Simulation summary

* a-Ag21As34S22Se23: r2SCAN+rVV10 (remark: a learned potential made the glass) ρ 5.164 g/cm^3, elastic modulus (E) 28.067 GPa, mean number of nearest neighbours 3.547, bond length (mean) 2.548 Å, per-atom formation energy -0.031 eV atom⁻¹
* ZnZr2 [I4/mcm]: r²SCAN bulk modulus B 105 GPa
* CuGeYb [P6_3/mmc]: r²SCAN density of states at the Fermi energy 1.58 per eV per atom
* BiSbTi4 [I4mm]: r²SCAN electric field gradient Vzz at Bi 4.46 ×10²¹ V/m², EFG asymmetry parameter η at the Bi site 0.00, Bi NQCC (absolute value) 45.5 MHz, highest nuclear quadrupole resonance frequency of bismuth 7.59 MHz, electric field gradient Vzz at Sb -3.30 ×10²¹ V/m², EFG asymmetry parameter η at the Sb site 0.00
* SrCaNi(PO4)2 [P-1]: r2SCAN+U band gap pressure coefficient 12.3 meV/GPa, computed volume deformation potential of the band gap aV -1.04 eV, computed direct-gap volume deformation potential aV -1.03 eV, volume dependence of the magnetic moment, ∂ln m/∂ln V -0.01, bulk modulus −V(∂P/∂V) 84.5 GPa
* InLa2Ni2 [P4/mbm]: r²SCAN average Bader volume of La 22.6 Å³, average Bader volume of Ni 19.7 Å³, average Bader volume of In 28.3 Å³
* Rb3CrO3F3 [R3]: r²SCAN formation energy per atom -2.4 eV atom⁻¹
* Ag2F6Pd [P4_2/mnm], electrons: r2SCAN+SOC (remark: The undoped crystal's own electrons and holes change the coefficient by 10 μV/K or more up to 10¹⁹ per cm³ at 900 K, and the second set's often at heavier doping and lower temperature too. Those values hang on the gap, and on giving electrons and holes the same relaxation time. r2SCAN usually makes a gap too narrow) Seebeck coefficient α for a doping density of 1e+18/cm³ at 600 K -702 uV/K, Seebeck coefficient α for a doping density of 1e+19/cm³ at 600 K -507 uV/K, Seebeck coefficient α for a doping density of 1e+20/cm³ at 600 K -308 uV/K, Seebeck coefficient α for a doping density of 1e+21/cm³ at 600 K -114 uV/K
* Pd3Sb [Pmmn]: r²SCAN (remark: elastically unstable) elastic constant C44 25.7 GPa, elastic constant C55 -23.1 GPa, elastic constant C66 35.8 GPa
* NiPt3Sn [Pnma]: r²SCAN magnetization 0.19 T, spin polarization at the Fermi level -44 %
* HfRh3Sc2 [Cmmm]: r²SCAN Fermi-level density of states g(EF) in the presence of SOC 0.70 per eV per atom, cohesive energy including spin-orbit coupling 5.99 eV atom⁻¹
* Ag2In3RhY3 [P-62m]: r²SCAN imaginary part of the interband dielectric function at 0.5 eV 40, imaginary part of the interband dielectric function at 0.75 eV 49, imaginary part of the interband dielectric function at 1 eV 26, imaginary part of the interband dielectric function at 1.25 eV 16, imaginary part of the interband dielectric function at 1.5 eV 13, imaginary part of the interband dielectric function at 2 eV 22